Zr4NiAu (P4/mcc) was studied in r²SCAN, where its imaginary part of the dielectric constant due to interband transitions at 0.5 eV equals 150, its imaginary part of the dielectric constant due to interband transitions at 0.75 eV equals 78, its imaginary part of the dielectric constant due to interband transitions at 1 eV equals 60, its imaginary part of the dielectric constant due to interband transitions at 1.25 eV equals 39, its imaginary part of the dielectric constant due to interband transitions at 1.5 eV equals 28 and its imaginary part of the dielectric constant due to interband transitions at 2 eV equals 19.

Ba2Ag3Zn (Fmmm) was studied in r²SCAN, where its imaginary part of the dielectric constant due to interband transitions at 3 eV equals 3.3 and its imaginary part of the dielectric constant due to interband transitions at 5 eV equals 3.2.

Within r²SCAN, La2IrZn2 (C2/m) is found to have an imaginary part of the dielectric constant due to interband transitions at 3 eV of 13 and an imaginary part of the dielectric constant due to interband transitions at 5 eV of 6.7.

Within r2SCAN+rVV10, BaSr2Al2Sb4 (C2/m) is found to have an imaginary part of the dielectric constant due to interband transitions at 3 eV of 15 and an imaginary part of the dielectric constant due to interband transitions at 5 eV of 9.4.

Within r²SCAN, Sc4Ni2PdCu (R-3m) is found to have an imaginary part of the dielectric constant due to interband transitions at 0.5 eV of 64, an imaginary part of the dielectric constant due to interband transitions at 0.75 eV of 19, an imaginary part of the dielectric constant due to interband transitions at 1 eV of 10, an imaginary part of the dielectric constant due to interband transitions at 1.25 eV of 8.7, an imaginary part of the dielectric constant due to interband transitions at 1.5 eV of 7.7 and an imaginary part of the dielectric constant due to interband transitions at 2 eV of 7.2.

Nb2Mn (I4/mmm) was studied in r²SCAN, where its imaginary part of the dielectric constant due to interband transitions at 3 eV equals 23 and its imaginary part of the dielectric constant due to interband transitions at 5 eV equals 15.

Within r²SCAN, CaRuCu (Imma) is found to have an imaginary part of the dielectric constant due to interband transitions at 3 eV of 12 and an imaginary part of the dielectric constant due to interband transitions at 5 eV of 5.4.

ScNiB2 (Pnma) was studied in r²SCAN, where its imaginary part of the dielectric constant due to interband transitions at 3 eV equals 8.6 and its imaginary part of the dielectric constant due to interband transitions at 5 eV equals 7.1.

TiRh2Ir (P4/mmm) was studied in r²SCAN, where its imaginary part of the dielectric constant due to interband transitions at 3 eV equals 34 and its imaginary part of the dielectric constant due to interband transitions at 5 eV equals 7.2.

antiperovskite Mn3NiN was studied in r²SCAN, where its imaginary part of the dielectric constant due to interband transitions at 3 eV equals 13 and its imaginary part of the dielectric constant due to interband transitions at 5 eV equals 7.7.

Within r²SCAN, Sr2Pd4BiSb3 (P-4m2) is found to have an imaginary part of the dielectric constant due to interband transitions at 3 eV of 7.0 and an imaginary part of the dielectric constant due to interband transitions at 5 eV of 7.4.

Within r2SCAN+rVV10, Y6ZnTe3Se2 (C2/m) is found to have an imaginary part of the dielectric constant due to interband transitions at 0.5 eV of 19, an imaginary part of the dielectric constant due to interband transitions at 0.75 eV of 14, an imaginary part of the dielectric constant due to interband transitions at 1 eV of 17, an imaginary part of the dielectric constant due to interband transitions at 1.25 eV of 14, an imaginary part of the dielectric constant due to interband transitions at 1.5 eV of 10 and an imaginary part of the dielectric constant due to interband transitions at 2 eV of 7.0.

Within r²SCAN, MgHfZr2C (P4/mmm) is found to have an imaginary part of the dielectric constant due to interband transitions at 3 eV of 13 and an imaginary part of the dielectric constant due to interband transitions at 5 eV of 6.8.

Sc6Sb2AsSe3 (C2/m) was studied in r²SCAN, where its imaginary part of the dielectric constant due to interband transitions at 3 eV equals 9.4 and its imaginary part of the dielectric constant due to interband transitions at 5 eV equals 8.3.

TiRh2 (Cmmm) was studied in r²SCAN, where its imaginary part of the dielectric constant due to interband transitions at 0.5 eV equals 63, its imaginary part of the dielectric constant due to interband transitions at 0.75 eV equals 37, its imaginary part of the dielectric constant due to interband transitions at 1 eV equals 33, its imaginary part of the dielectric constant due to interband transitions at 1.25 eV equals 33, its imaginary part of the dielectric constant due to interband transitions at 1.5 eV equals 47 and its imaginary part of the dielectric constant due to interband transitions at 2 eV equals 38.

LaNi4Ga6 (P-6m2) was studied in r²SCAN, where its imaginary part of the dielectric constant due to interband transitions at 3 eV equals 13 and its imaginary part of the dielectric constant due to interband transitions at 5 eV equals 11.

Within r²SCAN, Y3PtAu2In3 (P-62m) is found to have an imaginary part of the dielectric constant due to interband transitions at 0.5 eV of 19, an imaginary part of the dielectric constant due to interband transitions at 0.75 eV of 17, an imaginary part of the dielectric constant due to interband transitions at 1 eV of 31, an imaginary part of the dielectric constant due to interband transitions at 1.25 eV of 24, an imaginary part of the dielectric constant due to interband transitions at 1.5 eV of 21 and an imaginary part of the dielectric constant due to interband transitions at 2 eV of 20.

Within r²SCAN, Y3Rh7Ge4 (C2/m) is found to have an imaginary part of the dielectric constant due to interband transitions at 0.5 eV of 84, an imaginary part of the dielectric constant due to interband transitions at 0.75 eV of 52, an imaginary part of the dielectric constant due to interband transitions at 1 eV of 36, an imaginary part of the dielectric constant due to interband transitions at 1.25 eV of 32, an imaginary part of the dielectric constant due to interband transitions at 1.5 eV of 29 and an imaginary part of the dielectric constant due to interband transitions at 2 eV of 23.

Within r²SCAN, LaAl3 (P63/mmc) is found to have an imaginary part of the dielectric constant due to interband transitions at 0.5 eV of 125, an imaginary part of the dielectric constant due to interband transitions at 0.75 eV of 73, an imaginary part of the dielectric constant due to interband transitions at 1 eV of 56, an imaginary part of the dielectric constant due to interband transitions at 1.25 eV of 53, an imaginary part of the dielectric constant due to interband transitions at 1.5 eV of 40 and an imaginary part of the dielectric constant due to interband transitions at 2 eV of 25.

Within r²SCAN, Zr2Rh2Ag (P4/mbm) is found to have an imaginary part of the dielectric constant due to interband transitions at 3 eV of 16 and an imaginary part of the dielectric constant due to interband transitions at 5 eV of 12.

Zr2CAs (P63/mmc) was studied in r²SCAN, where its imaginary part of the dielectric constant due to interband transitions at 3 eV equals 14 and its imaginary part of the dielectric constant due to interband transitions at 5 eV equals 9.1.

Within r²SCAN, LaNi5Cu7 (Imm2) is found to have an imaginary part of the dielectric constant due to interband transitions at 0.5 eV of 97, an imaginary part of the dielectric constant due to interband transitions at 0.75 eV of 60, an imaginary part of the dielectric constant due to interband transitions at 1 eV of 40, an imaginary part of the dielectric constant due to interband transitions at 1.25 eV of 29, an imaginary part of the dielectric constant due to interband transitions at 1.5 eV of 24 and an imaginary part of the dielectric constant due to interband transitions at 2 eV of 19.

Within r²SCAN, Mg2Au4ZnAl (R-3m) is found to have an imaginary part of the dielectric constant due to interband transitions at 0.5 eV of 68, an imaginary part of the dielectric constant due to interband transitions at 0.75 eV of 33, an imaginary part of the dielectric constant due to interband transitions at 1 eV of 19, an imaginary part of the dielectric constant due to interband transitions at 1.25 eV of 20, an imaginary part of the dielectric constant due to interband transitions at 1.5 eV of 18 and an imaginary part of the dielectric constant due to interband transitions at 2 eV of 28.

Mg4Ir2AlSi (P-6m2) was studied in r²SCAN, where its imaginary part of the dielectric constant due to interband transitions at 0.5 eV equals 6.4, its imaginary part of the dielectric constant due to interband transitions at 0.75 eV equals 15, its imaginary part of the dielectric constant due to interband transitions at 1 eV equals 8.8, its imaginary part of the dielectric constant due to interband transitions at 1.25 eV equals 11, its imaginary part of the dielectric constant due to interband transitions at 1.5 eV equals 13 and its imaginary part of the dielectric constant due to interband transitions at 2 eV equals 11.

Within r2SCAN+U+rVV10, RbCuBr3 (I4/mmm) is found to have an imaginary part of the dielectric constant due to interband transitions at 0.5 eV of 22, an imaginary part of the dielectric constant due to interband transitions at 0.75 eV of 24, an imaginary part of the dielectric constant due to interband transitions at 1 eV of 9.1, an imaginary part of the dielectric constant due to interband transitions at 1.25 eV of 5.3, an imaginary part of the dielectric constant due to interband transitions at 1.5 eV of 4.4 and an imaginary part of the dielectric constant due to interband transitions at 2 eV of 2.6.

Sr3PtAg (Cmmm) was studied in r²SCAN, where its imaginary part of the dielectric constant due to interband transitions at 3 eV equals 4.9 and its imaginary part of the dielectric constant due to interband transitions at 5 eV equals 3.9.

Within r²SCAN, Nb2CrMn (P4/mmm) is found to have an imaginary part of the dielectric constant due to interband transitions at 0.5 eV of 27, an imaginary part of the dielectric constant due to interband transitions at 0.75 eV of 29, an imaginary part of the dielectric constant due to interband transitions at 1 eV of 24, an imaginary part of the dielectric constant due to interband transitions at 1.25 eV of 25, an imaginary part of the dielectric constant due to interband transitions at 1.5 eV of 27 and an imaginary part of the dielectric constant due to interband transitions at 2 eV of 31.

Within r²SCAN, Mo2Si (I4/mcm) is found to have an imaginary part of the dielectric constant due to interband transitions at 3 eV of 19 and an imaginary part of the dielectric constant due to interband transitions at 5 eV of 11.

Within r²SCAN, Nb5Mo4Ir (P4/mmm) is found to have an imaginary part of the dielectric constant due to interband transitions at 3 eV of 20 and an imaginary part of the dielectric constant due to interband transitions at 5 eV of 20.

Ti5TaFe4 (P4/mmm) was studied in r²SCAN, where its imaginary part of the dielectric constant due to interband transitions at 0.5 eV equals 38, its imaginary part of the dielectric constant due to interband transitions at 0.75 eV equals 30, its imaginary part of the dielectric constant due to interband transitions at 1 eV equals 35, its imaginary part of the dielectric constant due to interband transitions at 1.25 eV equals 30, its imaginary part of the dielectric constant due to interband transitions at 1.5 eV equals 29 and its imaginary part of the dielectric constant due to interband transitions at 2 eV equals 33.

Within r²SCAN, NiPt4Zn5 (P4/mmm) is found to have an imaginary part of the dielectric constant due to interband transitions at 3 eV of 9.8 and an imaginary part of the dielectric constant due to interband transitions at 5 eV of 7.1.

Within r²SCAN, ScZnGe (Pnma) is found to have an imaginary part of the dielectric constant due to interband transitions at 3 eV of 18 and an imaginary part of the dielectric constant due to interband transitions at 5 eV of 12.